formula	functional	VBM of Na2S relative to InSb [eV]	CBM of Na2S relative to InSb [eV]
cubic InSb(110) with a cubic Na2S(110) overlayer	r2SCAN+rVV10 with HSE06 band edges	-2.56	0.940